Computed values

Ba2 Cu3 F14 Mg1 (#2) | HSE | theoretical smallest direct band-gap energy Eg,dir 1.95 eV